Simulation summary

formula, space group, method, result
InGa2CrS6, C2/c, r2SCAN shifted to the HSE06 gap, calculated onset above band gap 0.23 eV; onset of direct absorption at 10 per μm 2.89 eV; direct absorption at 589 nm 0.096 per μm; efficiency of an ideal solar cell 0.5 μm thick by direct absorption 15.6 %
Ca2CuGa, P21/m, r2SCAN, shear modulus 16.9 GPa; Young's modulus 44.4 GPa; Poisson ratio 0.31; density 3.52 g/cm³; hydrostatic bulk modulus 39.0 GPa; universal anisotropy index 0.75